crystal  symmetry  case  method  remark  result
Ga6AlP4As3  Imm2  Sn substituting for P (site 2 of 4), 1 in 8  PET-OMat-S (machine-learned potential)  -  energy of substitution 1.72 eV
Sr$_2$Zn$_5$Sn  Cmcm, orthorhombic  -  r²SCAN  -  main component V$_{zz}$ of the EFG tensor at Sn -10.1 ×10²¹ V/m²; EFG asymmetry parameter η at the Sn site 0.06
CoFeCrO$_4$  Imma, orthorhombic  -  r²SCAN+U  -  n(O 2p) per atom summed over filled states 5.1; mean energy of the filled oxygen 2p states measured from the valence band edge -3.88 eV
Ba2Nb2O7  Cmc21  electrons  HSE06+SOC  -  thermoelectric power at 600 K and a carrier density of 1e+18 cm⁻³ -659 μV/K; thermoelectric power at 600 K and a carrier density of 1e+19 cm⁻³ -462 μV/K; thermoelectric power at 600 K and a carrier density of 1e+20 cm⁻³ -269 μV/K; thermoelectric power at 600 K and a carrier density of 1e+21 cm⁻³ -115 μV/K
ScGa  Cmcm, orthorhombic  neutral Sc-site vacancy, Sc-rich limit  r²SCAN  -  defect formation energy without geometry optimisation 3.37 eV; change in total magnetization -1.6 Bohr magnetons
K$_2$VF$_5$·H$_2$O  C2/c, monoclinic  -  HSE06  -  computed band gap 3.58 eV
hafnium tetrabromide (HfBr$_4$)  P2/c, monoclinic  -  r²SCAN+rVV10 shifted to the HSE06 gap  -  refractive index in the long-wavelength limit 2.02; high-frequency dielectric constant ε$_∞$ 4.09; index of refraction at 589 nm 2.09; birefringence Δn at long wavelengths 0.081; Δn at 589 nm 0.098; Abbe number 19
chromium monosilicide (CrSi)  P2$_1$3, cubic  Sb as a dilute alloying solute  r²SCAN  it replaces Si; with a chemical potential of -0.33 eV for the replaced atom  heat of solution with respect to the pure elemental solute 1.47 eV
CaMg6In4  P-6m2  -  r²SCAN  -  calcium 3d density of states at the Fermi energy per eV per calcium atom 0.25; indium 5s density of states at the Fermi energy per eV per indium atom 0.054; indium 5p density of states at the Fermi energy per eV per indium atom 0.58
La$_2$WO$_6$  Pmn2$_1$, orthorhombic  (110) facet, terminated by O over 2 O, a half layer of W, La$_2$O, 2 O, O and LaO$_2$, from the bulk band edges  HSE06  -  surface IP 7.39 eV
MnNi2AuN  P4/mmm, #123  -  r²SCAN  -  n(Mn 3d) per atom summed over filled states 5.4; centroid of the occupied Mn 3d PDOS (E$_F$ = 0) -3.28 eV; n(Ni 3d) per atom summed over filled states 8.8; centroid of the occupied Ni 3d PDOS (E$_F$ = 0) -1.71 eV; n(Au 5d) per atom summed over filled states 9.7; centroid of the occupied Au 5d PDOS (E$_F$ = 0) -4.97 eV
WMoSe$_4$  P-3m1, trigonal  electron transport  HSE06+SOC  -  thermoelectric power at 600 K and a carrier density of 1e+18 cm⁻³ -678 μV/K; thermoelectric power at 600 K and a carrier density of 1e+19 cm⁻³ -480 μV/K; thermoelectric power at 600 K and a carrier density of 1e+20 cm⁻³ -285 μV/K; thermoelectric power at 600 K and a carrier density of 1e+21 cm⁻³ -114 μV/K
PdAsSe3  P21/m  -  r²SCAN+rVV10  -  computed band gap 0.00 eV
ScMnSi  P4/nmm, tetragonal  -  r²SCAN  -  bare plasma frequency ω$_{pl}$ 1.75 eV; root-mean-square Fermi velocity 1.66 ×10⁵ m/s; product of resistivity and mean free path 27.7 ×10⁻¹⁶ Ω m²; lowest free-carrier plasma energy 1.62 eV; highest plasma frequency ω$_p$ in any direction 1.99 eV; product of resistivity and electron mean free path along the most favourable axis 22.2 ×10⁻¹⁶ Ω m²
Sr2CaWN4  Pmn21  -  r²SCAN  -  rate of change of the band gap with pressure 41.1 meV/GPa; computed band gap volume deformation potential -3.11 eV; computed hydrostatic deformation potential of the lowest direct gap (dE/d ln V) 0.14 eV; bulk modulus of elasticity 75.7 GPa
WO$_2$(TeO$_3$)  Cc, monoclinic  valence-band holes  HSE06+SOC  -  thermoelectric power at 900 K and a carrier density of 1e+18 cm⁻³ 744 μV/K; thermoelectric power at 900 K and a carrier density of 1e+19 cm⁻³ 546 μV/K; thermoelectric power at 900 K and a carrier density of 1e+20 cm⁻³ 349 μV/K; thermoelectric power at 900 K and a carrier density of 1e+21 cm⁻³ 165 μV/K